{"compound": "BaGa2Ge2", "space_group": "P-3m1", "system": "(10-11) surface, 6.7 Å film", "method": "r2SCAN", "electronic DOS in a window of about ±0.2 eV centered on the Fermi energy [states/eV per atom]": 0.108}
{"compound": "cubic intermetallic TaRuFeTl", "space_group": "F-43m", "method": "N12", "electronic DOS in a window of about ±0.2 eV centered on the Fermi energy [states/eV per atom]": 0.295, "⟨v_F⟩ [10⁵ m/s]": 2.174, "Voigt–Reuss–Hill shear modulus [GPa]": 87.53, "VRH Young's modulus [GPa]": 231.2, "elastic tensor component C11 [GPa]": 324.7, "elastic tensor component C12 [GPa]": 160.6}
{"compound": "Nb2SnSSe5", "space_group": "P3m1", "method": "r2SCAN+D3(BJ)", "electronic DOS in a window of about ±0.2 eV centered on the Fermi energy [states/eV per atom]": 0.510}
{"compound": "trigonal Sc3As2Se", "space_group": "P-3m1", "system": "under uniaxial strain of +1.5% in the [11-20] direction", "method": "MVS", "electronic DOS in a window of about ±0.2 eV centered on the Fermi energy [states/eV per atom]": 0.280}
{"compound": "trigonal intermetallic MgIr2Sn2", "space_group": "P-3m1", "system": "-0.75% biaxial strain parallel to (11-20)", "method": "PBEsol", "electronic DOS in a window of about ±0.2 eV centered on the Fermi energy [states/eV per atom]": 0.405, "strain energy [meV per atom]": 1.649, "mean biaxial stress (tension positive) [GPa]": -1.885}
{"compound": "ZnCuSi2O6", "space_group": "R3", "method": "r2SCAN", "electronic DOS in a window of about ±0.2 eV centered on the Fermi energy [states/eV per atom]": 0.351, "spin polarisation in the vicinity of the Fermi level [%]": -100, "maximum site-projected spin moment [μB]": 0.661}
{"compound": "orthorhombic intermetallic Zr2Zn3Ga", "space_group": "Pmm2", "method": "PBEsol", "electronic DOS in a window of about ±0.2 eV centered on the Fermi energy [states/eV per atom]": 0.518, "Voigt–Reuss–Hill shear modulus [GPa]": 83.64, "VRH Young's modulus [GPa]": 203.9, "polarization-averaged intraband plasma energy [eV]": 3.435, "orientation-averaged ρλ product [10⁻¹⁶ Ω m²]": 16.67, "isotropic Poisson ratio (VRH)": 0.219}
{"compound": "rhombohedral intermetallic Nb3Co3Al2", "space_group": "R32", "method": "HSE06", "electronic DOS in a window of about ±0.2 eV centered on the Fermi energy [states/eV per atom]": 0.521}
{"compound": "orthorhombic Pt2PdGe (platinum palladium germanide)", "space_group": "Fmmm", "system": "lattice parameters set to Pt2NiGe values", "method": "PBEsol", "remark": "doubtful: the average over energy may be far from the value at the Fermi level itself, and can even change the other way", "electronic DOS in a window of about ±0.2 eV centered on the Fermi energy [states/eV per atom]": 0.245}
{"compound": "cubic intermetallic MgLuNi4", "space_group": "F-43m", "method": "PBEsol", "electronic DOS in a window of about ±0.2 eV centered on the Fermi energy [states/eV per atom]": 0.851}
{"compound": "orthorhombic NbFeGe (niobium iron germanide)", "space_group": "Pnma", "system": "(001) slab, 10.5 Å thick layer", "method": "vdW-DF", "electronic DOS in a window of about ±0.2 eV centered on the Fermi energy [states/eV per atom]": 0.780, "spin polarisation in the vicinity of the Fermi level [%]": -20.21, "maximum site-projected spin moment [μB]": 2.552}
{"compound": "orthorhombic intermetallic CrAu5", "space_group": "Cmmm", "system": "under uniaxial strain of -1.2% in the [010] direction", "method": "PBEsol", "electronic DOS in a window of about ±0.2 eV centered on the Fermi energy [states/eV per atom]": 0.433, "spin polarisation in the vicinity of the Fermi level [%]": 4.38, "maximum site-projected spin moment [μB]": 3.367, "strain energy [meV per atom]": 0.316, "applied uniaxial stress (σ > 0 for tension) [GPa]": -0.562}